| formula | method | remark | vibrational entropy S_vib at 300 K [k_B per atom] | zero-point energy (ZPE) [meV atom⁻¹] |
|---|---|---|---|---|
| amorphous Si0.87Al0.13O1.935 | r2SCAN+rVV10 | a learned potential made the glass; the cells have voids | 1.67 | 103 |